{"formula": "LiBaYBr₆", "sg": "P-31c, trigonal", "xc": "r²SCAN+rVV10", "in-plane (ab) hole effective mass [m_0]": 11, "hole mass parallel to the c-axis [m_0]": 2.2}
{"formula": "Ag₃SbS₄", "sg": "Pmn2₁, orthorhombic", "xc": "DFT-r2SCAN", "hole effective mass along the a axis [m_0]": 0.50, "b-axis hole effective mass [m_0]": 1.8, "hole mass parallel to the c-axis [m_0]": 1.9}